Computed values

Within r²SCAN, the (101) surface of Ta2Co2AlSb (I-42d) (ending in TaSb over Co and TaAl and, on the other side, ending in Co over TaSb, Co and TaAl) is found to have a mean surface energy of 2.48 J/m² and a mean tensile surface stress averaged over directions of 2.9 N/m.

The (110) surface of SnZnCu₂TeSe₃ (Cm, no. 8) (outermost layer Te, subsurface Zn and, on the other side, outermost layer Cu, subsurface Se) was studied in r2SCAN+rVV10, where its mean surface energy equals 0.73 J/m² and its mean tensile surface stress averaged over directions equals 0.7 N/m.

The (011) surface of Nb₄TaC₅ (Immm, no. 71) (outermost layer half a layer of Nb, subsurface C, Nb, C, Nb, C and Nb and, on the other side, outermost layer half a layer of Nb, subsurface C and Ta) was studied in r²SCAN, where its mean surface energy equals 2.29 J/m² and its mean tensile surface stress averaged over directions equals 1.3 N/m.

The (011) surface of Rh₅SrAs₂ (Immm, no. 71) (outermost layer Sr, subsurface Rh and, on the other side, outermost layer Rh, subsurface As) was studied in r²SCAN, where its mean surface energy equals 1.60 J/m² and its mean tensile surface stress averaged over directions equals 1.7 N/m.